Computed values

Task: estimate the r²SCAN+rVV10 result for Cl13Na5Pb2 (space group No. 2).
Answer: cell volume V (20 atoms) 535.0 Å³

Task: estimate the BLYP result for monoclinic TlGaSe2 (space group C2/c) (remark: it relaxed far from the starting structure).
Answer: unit cell volume (64 atoms) 2124 Å³

Q: What does HSE give for sodalite-type Al6Ca4O13?
A: The unit-cell volume (46 atoms) is 680.3 Å³ and the volume per atom is 14.79 Å³.

Q: What does PET-OMat-S (machine-learned potential) give for Ge3V (space group No. 223)?
A: The unit cell volume is 131.3 Å³ and the number of atoms in the cell is 8.

Task: estimate the PBE0 result for Bi2MnTe4 (space group No. 166).
Answer: unit-cell volume (hexagonal axes, Z = 3) 697.2 Å³

Q: What does HSE give for K2PbF2Cl2 (space group I4/mmm)?
A: The cell volume V is 382.1 Å³, the number of atoms in the cell is 14 and the volume per atom is 27.29 Å³.

Task: estimate the rev-vdW-DF2 result for PbFCl-type FIPb.
Answer: unit cell volume (6 atoms) 159.3 Å³

Q: What does GAM give for In6Sb3SeTe2 (space group No. 12)?
A: The conventional cell volume is 769.2 Å³ and the number of formula units Z is 2.